Calculated properties

the Na2PtO2(011) [Immm]/Dy2O2Te(101) [I4/mmm] heterojunction was studied in r2SCAN+rVV10 with HSE06 band edges (remark: 4f levels left out), where its valence band lineup (Na2PtO2 measured from Dy2O2Te) equals -0.872 eV and its conduction band lineup (Na2PtO2 measured from Dy2O2Te) equals 0.650 eV. I-42d CuInTe2(001) on F-43m ZnTe(100), fit 2 was studied in r2SCAN+rVV10 with HSE06 band edges (remark: not checked against measurements), where its valence band lineup (CuInTe2 measured from ZnTe) equals 0.47 eV and its conduction band lineup (CuInTe2 measured from ZnTe) equals -0.74 eV. Within r2SCAN+rVV10 with HSE06 band edges, the AlAs(110) [F-43m]/ScAl3N4(010) [Cm] [wurtzite (11-20)] heterojunction is found to have a valence band lineup (AlAs measured from ScAl3N4) of 1.69 eV and a conduction band lineup (AlAs measured from ScAl3N4) of -1.37 eV. Fm-3m BaTe(100) on Fm-3m PbS(111) was studied in r2SCAN+rVV10 with HSE06 band edges, where its valence band lineup (BaTe measured from PbS) equals -0.67 eV. Within r2SCAN+rVV10 with HSE06 band edges, the CaF2(110) [Fm-3m]/NaTmS2(10-14) [R-3m] heterojunction, coincidence cell 2 (remark: 4f levels left out) is found to have a valence band lineup (CaF2 measured from NaTmS2) of -4.65 eV and a conduction band lineup (CaF2 measured from NaTmS2) of 1.68 eV. the Cu2CdGeSe4(001) [I-42m]/MoSe2(0001) [P63/mmc] heterojunction was studied in r2SCAN+rVV10 with HSE06 band edges, where its valence band lineup (Cu2CdGeSe4 measured from MoSe2) equals 0.423 eV and its conduction band lineup (Cu2CdGeSe4 measured from MoSe2) equals -0.151 eV. Within r2SCAN+rVV10 with HSE06 band edges, the RbHoO2(0001) [R-3m]/SrGd2O4(100) [Pnma] heterojunction (remark: 4f levels left out) is found to have a valence band lineup (RbHoO2 measured from SrGd2O4) of 0.00762 eV and a conduction band lineup (RbHoO2 measured from SrGd2O4) of -0.0163 eV. the LiCoO2(0001) [R-3m]/SiO2(10-10) [P3221] heterojunction was studied in r2SCAN+rVV10 with HSE06 band edges, where its valence band lineup (LiCoO2 measured from SiO2) equals 1.71 eV and its conduction band lineup (LiCoO2 measured from SiO2) equals -1.90 eV. Within r2SCAN+rVV10 with HSE06 band edges, the TeO2(100) [P41212]/ScNbO4(010) [P2/c] heterojunction is found to have a valence band lineup (TeO2 measured from ScNbO4) of 0.97 eV and a conduction band lineup (TeO2 measured from ScNbO4) of -0.05 eV. Within r2SCAN+rVV10 with HSE06 band edges, the BeO(10-10) [P63mc]/SnO(001) [P4/nmm] heterojunction is found to have a valence band lineup (BeO measured from SnO) of -3.97 eV and a conduction band lineup (BeO measured from SnO) of 5.39 eV. Within r2SCAN+rVV10 with HSE06 band edges, the CuAlSe2(110) [I-42d]/CaS(100) [Fm-3m] heterojunction is found to have a valence band lineup (CuAlSe2 measured from CaS) of 1.06 eV and a conduction band lineup (CuAlSe2 measured from CaS) of -0.02 eV. the RbLuO2(10-14) [R-3m]/BaTiO3(210) [P4mm] heterojunction was studied in r2SCAN+rVV10 with HSE06 band edges, where its valence band lineup (RbLuO2 measured from BaTiO3) equals 0.665 eV and its conduction band lineup (RbLuO2 measured from BaTiO3) equals 2.55 eV.